DFT results

We ran r²SCAN on CaGeP₂Se₆ in P2₁ and found that its formation energy is -0.60 eV atom⁻¹.